Simulation summary

Compound & Space group & System & Method & Remark & Result \\
\hline
ordered Ba$_2$Sb$_{0.25}$As$_{0.75}$ & No. 38 & - & rVV10 & doubtful: it includes the strain energy of another functional's geometry & energy of mixing ΔE$_{mix}$ (reference states: Ba$_2$As and Ba$_2$Sb, both in space group I4/mmm) 7.202 meV per atom \\
Na$_2$PbSnCl$_6$ & No. 146 & - & PBE0 & - & calculated band-gap energy 4.92 eV \\
9R-barium ruthenium trioxide & - & shear strain of +5.4% between the [1$\bar{1}$00] and [11$\bar{2}$0] directions & PET-OMat-S (machine-learned potential) & - & strain-induced change in total energy 5.973 meV per atom; shear stress component 2.529 GPa \\
YAu$_4$Al$_3$ & No. 123 & - & r²SCAN & - & calculated band-gap energy 0.00 eV \\
ordered Cd$_{0.5}$Zn$_{0.5}$Te & No. 160 & - & r²SCAN+rVV10 & - & nearest-neighbour bond length d(Zn–Te) 2.63 Å; nearest-neighbour bond length d(Cd–Te) 2.78 Å \\
Cs$_2$AgCrCl$_6$ & No. 164 & - & HSE & - & calculated direct band gap 3.10 eV \\
Ba$_2$UZrO$_6$ & No. 12 & - & r²SCAN+U & - & maximum spin moment within an atomic sphere 1.65 Bohr magnetons \\
YPdAu$_2$ & No. 59 & - & DFT-LDA & - & average formation energy E$_f$ for a vacancy set 1.38 eV \\
Mg8PtAu2 & C2/m & - & r²SCAN & - & average QTAIM atomic volume of Mg 7.3 Å^3; average QTAIM atomic volume of Pt 54.0 Å^3; average QTAIM atomic volume of Au 49.3 Å^3 \\
CaPbHgCl6 & P-31c & - & r²SCAN+rVV10 & - & chlorine electric field gradient (V$_{zz}$) 9.06 ×10²¹ V/m²; electric field gradient asymmetry η at the chlorine nucleus 0.82; absolute value of eQV_zz/h at the chlorine nucleus 17.9 MHz; position of the highest-frequency peak in the chlorine NQR spectrum 9.90 MHz \\
Nb$_5$V$_3$S$_{20}$ & No. 8 & - & r²SCAN+rVV10 & - & Fermi-level DOS projected onto Nb 4d orbitals (per eV per Nb atom) 0.23; Fermi-level DOS projected onto V 3d orbitals (per eV per V atom) 0.12; Fermi-level DOS projected onto S 3p orbitals (per eV per S atom) 0.035 \\
SrMgPdCu & No. 160 & - & r²SCAN & - & calculated band-gap energy 0.00 eV \\
C$_6$H$_2$CdN$_2$O$_4$ & No. 14 & - & r²SCAN+rVV10 & - & average QTAIM atomic volume of Cd 15.2 Å^3; average QTAIM atomic volume of C 7.2 Å^3; average QTAIM atomic volume of O 15.3 Å^3; average QTAIM atomic volume of N 14.9 Å^3; average QTAIM atomic volume of H 5.3 Å^3 \\
C$_6$H$_3$ClF$_3$NO & No. 14 & - & r²SCAN+rVV10 & - & E$_{hull}$ 199 meV per atom; cohesive energy (E$_{coh}$) 4.99 eV atom⁻¹; D$_{calc}$ 1.94 g/cc \\
monolayer HfSSe stacked on monolayer MoSSe & - & - & r²SCAN+rVV10 with HSE06 band edges & - & conduction band offset E$_c$(HfSSe) − E$_c$(MoSSe) -1.11 eV \\
Ba(IO$_3$)$_2$·H$_2$O & No. 15 & - & PBE0 & - & calculated band-gap energy 6.07 eV \\
zinc tin antimonide & No. 122 & Sn$_{Zn}$ & r²SCAN+rVV10 with HSE06 band edges & further charges may be stable & (2+/1+) CTL above the VBM 0.53 eV; (2+/1+) CTL below the CBM 0.04 eV \\
CsNa2Bi & R3m & - & SevenNet-0 (machine-learned potential) & - & bulk modulus 10 GPa \\
HfCoGa & No. 189 & - & r²SCAN & - & logarithmic volume derivative of the magnetic moment 3.17; bulk modulus 154 GPa \\
Na$_2$Ta$_2$(P$_2$O$_7$)$_3$ & No. 176 & - & r²SCAN shifted to the HSE06 gap & - & direct optical absorption onset E$_{onset}$ at 1 μm⁻¹ 5.49 eV; calculated absorption onset energy minus bandgap 0.27 eV; direct optical absorption onset E$_{onset}$ at 10 μm⁻¹ 5.66 eV; direct contribution to the absorption coefficient at 589 nm 0.00 per μm; maximum theoretical PV efficiency for a 0.5-micrometer-thick absorber (direct absorption only) 0.0 % \\
Ba$_2$CaPd$_3$O$_6$ & No. 69 & V$_{O}$, Wyckoff position 32p (0.19, 0.12, 0.4), under the most favorable growth conditions for the defect & r²SCAN with HSE06 band edges & further charges may be stable & ΔE$_f$(q = +2) with the Fermi energy at the VBM 1.84 eV; ΔE$_f$(q = +1) with the Fermi energy at the VBM 1.66 eV; ΔE$_f$(q = -1) with the Fermi energy at the VBM 3.75 eV; ΔE$_f$(q = -2) with the Fermi energy at the VBM 6.44 eV \\
Yb$_2$O$_2$(CN$_2$) & No. 164 & T/K = 300 & r²SCAN & - & median speed of heat-carrying phonons along the lowest-κ direction 2.2 km s⁻¹; median phonon lifetime (heat-carrying modes, minimum-κ direction) 14 ps \\
RbDyO$_2$ & No. 166 & V$_{Dy}$ & r²SCAN with HSE06 band edges & - & N$_{unpaired}$ (excluding 4f, q = 0) 1; N$_{unpaired}$ (excluding 4f, q = -1) 0.00; N$_{unpaired}$ (excluding 4f, q = -2) 1; N$_{unpaired}$ (excluding 4f, q = -3) 0.00 \\
bismuth diselenide & No. 12 & - & HSE06 + SOC & - & thermopower of the undoped material at 600 K assuming DOS-proportional scattering -378 μV/K; thermopower of the undoped material at 900 K assuming DOS-proportional scattering -210 μV/K \\